DFT results

1. HfSrS3 (#11): r2SCAN electron density of states mass 1.6 m_e, effective density of conduction states at 300 K 4.9e+19 per cm³, distance to the next conduction band 0.44 eV, hole mass 1.2 m_e, hole density of states mass 1.9 m_e, effective density of valence states at 300 K 6.5e+19 per cm³
2. Li2CsBr2Cl (#63): r²SCAN+rVV10 electron density of states mass 0.39 m_e, effective density of conduction states at 300 K 6.2e+18 per cm³, distance to the next conduction band 0.50 eV, hole mass 3.6 m_e, hole density of states mass 9.2 m_e, effective density of valence states at 300 K 7e+20 per cm³
3. Na5OsO6 (C2/m): r2SCAN electron density of states mass 6.1 m_e, effective density of conduction states at 300 K 3.8e+20 per cm³, distance to the next conduction band of its spin 0.02 eV, hole mass 6.1 m_e, hole density of states mass 9.8 m_e, effective density of valence states at 300 K 7.8e+20 per cm³
4. InRhNbLi (#216): r2SCAN electron density of states mass 0.93 m_e, effective density of conduction states at 300 K 2.2e+19 per cm³, distance to the next conduction band 0.22 eV, hole mass 0.34 m_e, hole density of states mass 1.2 m_e, effective density of valence states at 300 K 3.3e+19 per cm³
5. Cu2Mn2Sr3As4 (#164): r2SCAN electron density of states mass 2.6 m_e, effective density of conduction states at 300 K 1.1e+20 per cm³, distance to the next conduction band of its spin 0.13 eV, hole mass 0.29 m_e, hole density of states mass 0.62 m_e, effective density of valence states at 300 K 1.2e+19 per cm³
6. SnMgK2Po4 (#121): r²SCAN+rVV10 electron density of states mass 0.31 m_e, effective density of conduction states at 300 K 4.3e+18 per cm³, distance to the next conduction band 2.04 eV, hole mass 0.67 m_e, hole density of states mass 2.0 m_e, effective density of valence states at 300 K 7.3e+19 per cm³
7. GaBiO3 (#62): r2SCAN electron density of states mass 1.7 m_e, effective density of conduction states at 300 K 5.5e+19 per cm³, distance to the next conduction band 0.02 eV, hole mass 1.4 m_e, hole density of states mass 3.5 m_e, effective density of valence states at 300 K 1.6e+20 per cm³
8. NaAs (#14): r2SCAN electron density of states mass 0.56 m_e, effective density of conduction states at 300 K 1.1e+19 per cm³, distance to the next conduction band 0.58 eV, hole mass 1.6 m_e, hole density of states mass 4.9 m_e, effective density of valence states at 300 K 2.7e+20 per cm³